According to r2SCAN meta-GGA, Sr5Sn3F (space group I4/mcm) has a net spin moment μ_S from a spin-orbit calculation of 0.80 μB per formula unit. According to r2SCAN+rVV10, the (120) ordered Mg0.2Zn0.8S surface (space group I-4, tetragonal) has a surface IP of 6.39 eV. According to r2SCAN meta-GGA, Ir6MnSc5 (space group Immm, orthorhombic) has a Mn spin moment magnitude (with SOC) of 4.06 μB, an Ir spin moment magnitude (with SOC) of 0.14 μB and a net spin moment μ_S from a spin-orbit calculation of 4.61 μB per formula unit. At the r2SCAN+rVV10 level, USc3Na4Te8 (space group R-3m, rhombohedral) shows a m_e* of 0.67 m0. At the r2SCAN meta-GGA level, silicon carbide (space group P63mc, hexagonal) shows a bulk/shear modulus ratio of 1.12, a compressional wave velocity of 12.4 km s⁻¹, a shear-wave speed c_s of 7.93 km s⁻¹, an average sound velocity of 8.72 km s⁻¹, a Debye temperature T_D of 1191 K and a κ_ph,min of 3.3 W/m·K. Measurements on SiC (3C, F-43m) find a Debye temperature of 1200 K (quoted as acoustic-phonon Debye temperature, approximate). Measurements on SiC (phase not stated) find a longitudinal speed of sound of 11400 m/s (ceramic, sintered, high density plate, ultrasound) and a transverse speed of sound of 7.43 km/s (ultrasonic). At the r2SCAN meta-GGA level, Pd4CaSi12 (space group Im-3, cubic) shows a ΔH_f of -0.14 eV/atom. According to r2SCAN meta-GGA, SnPd2Mg2 (space group P4/mbm, tetragonal) has a K_0 of 91 GPa. At the r2SCAN+rVV10 level, a-Al0.38Si0.28Sr0.2Hf0.14O1.131N0.319 (remark: a learned potential made the glass) shows an average Born effective charge of Al of 2.64 e, an average Born effective charge of Hf of 4.14 e, an average Born effective charge of N of -2.33 e, an average Born effective charge of O of -1.96 e, an average Born effective charge of Si of 3.11 e and an average Born effective charge of Sr of 2.52 e. At the r2SCAN+rVV10 level, cubic Ni3Ge (111) deposited on orthorhombic Ca2Ge (100) shows a shortest interfacial contact distance of 2.59 angstrom and a dipole potential step across the interface of 2.82 eV. According to r2SCAN+rVV10 shifted to the HSE06 gap, PaSe4Br6 (space group P-1, triclinic) has a n at 589 nm along the indicatrix axis 42° from the crystallographic c axis of 1.93, an index of refraction at 38° to the a-axis for a wavelength of 589 nm of 2.44 and a principal refractive index at 589 nm (39° from b) of 2.55. At the r2SCAN meta-GGA level, AlCuSc (space group Imma, orthorhombic) shows a zz component of the Sc electric-field-gradient tensor in its principal axis system of -0.37 ×10²¹ V/m², an electric field gradient asymmetry η at the scandium nucleus of 0.42, an abs(C_Q) for Sc of 1.97 MHz, a maximum scandium nuclear quadrupole resonance (NQR) frequency of 0.414 MHz, a zz component of the Cu electric-field-gradient tensor in its principal axis system of -1.90 ×10²¹ V/m² and an electric field gradient asymmetry η at the copper nucleus of 0.88. At the DFT-LDA level, L12 TaRh3 (space group Pm-3m) shows a lowest ω_opt(Γ) (< 0 if imaginary) of 133.0 1/cm. At the r2SCAN+rVV10 with HSE06 band edges level, a C40 TaGe2 (10-11) contact to cubic SrO (100) (remark: this method failed a lab check: a barrier's change between two metals on one substrate) shows a Φ_Bn of 0.676 eV and a Φ_Bp of 4.10 eV. According to r2SCAN meta-GGA, Ti5Pt4Au (space group P4/mmm) has a Fermi-level DOS projected onto Ti 3d orbitals (per eV per Ti atom) of 0.89, a Fermi-level DOS projected onto Pt 5d orbitals (per eV per Pt atom) of 0.23 and a Fermi-level DOS projected onto Au 5d orbitals (per eV per Au atom) of 0.16. According to r2SCAN+rVV10 with HSE06 band edges, the AuAl2 (111)–single-layer Bi2Se3 interface (remark: this method failed a lab check: a barrier's change between two contacts, against spectra) has a Φ_Bp of 1.953 eV. According to r2SCAN meta-GGA, Zn2Zr (space group P6/mmm, hexagonal) has a R at λ = 450 nm of 43 %, a R at λ = 550 nm of 46 %, a R at λ = 633 nm of 49 % and a R at λ = 650 nm of 49 %. At the r2SCAN meta-GGA level, Zn3Au6Ag2 (space group C2/m, monoclinic) shows a ħω_p (intraband, unscreened) of 7.51 eV, a lowest bare plasma energy over all polarisations of 6.95 eV, a −Re(ε)/Im(ε) at a wavelength of 633 nm of 2.9, an opaque-surface solar absorptance α_sol of 19 %, a VLT (10 nm film) of 42 % and a hyperbolic window width of 0.00 eV. At the r2SCAN with HSE06 band edges level, a silicon self-interstitial (Si_{i}) in disilicon dinitride oxide (space group Cmc21, orthorhombic) (under the most favorable growth conditions for the defect) shows an energy of formation for net charge -2 with the electron chemical potential at the VBM of 15.65 eV, an energy of formation for net charge -3 with the electron chemical potential at the VBM of 22.59 eV and an energy of formation for net charge -4 with the electron chemical potential at the VBM of 29.10 eV. According to rev-vdW-DF2, TiGe (space group P4/mmm, tetragonal) (remark: doubtful: the cell is unstable against strain in DFT) has an elastic stiffness constant C11 of 187.0 GPa, an elastic stiffness constant C12 of 63.11 GPa, an elastic stiffness constant C13 of 85.13 GPa, an elastic stiffness constant C33 of 200.5 GPa and an elastic stiffness constant C44 of 23.23 GPa. According to r2SCAN+rVV10, AlLuBa2Se5 (space group P-1, triclinic) has an E_hull of 0.0 meV atom⁻¹, an E_coh of 4.93 eV/atom and a ρ of 5.61 g/cc. At the HSE06 + spin-orbit coupling level, holes in the valence band of YLiS2 (space group R-3m, rhombohedral) shows a Seebeck coefficient (1e+18 cm⁻³ doping, 900 K) of 703 μV K⁻¹, a Seebeck coefficient (1e+19 cm⁻³ doping, 900 K) of 505 μV K⁻¹, a Seebeck coefficient (1e+20 cm⁻³ doping, 900 K) of 310 μV K⁻¹ and a Seebeck coefficient (1e+21 cm⁻³ doping, 900 K) of 147 μV K⁻¹. At the r2SCAN+U level, PuFr2O4 (space group I4/mmm, tetragonal) shows a calculated smallest direct gap of 1.43 eV and a calculated band gap with SOC of 1.13 eV. At the r2SCAN+rVV10 level, the (111) C8H4N4O2Pb surface (space group C2221, orthorhombic) (H termination above 2 N, from the bulk band edges) shows a surface IP of 6.64 eV. According to r2SCAN meta-GGA, OsPdBa2O6 (space group C2/m, monoclinic) has an Os spin moment magnitude (with SOC) of 0.73 μB.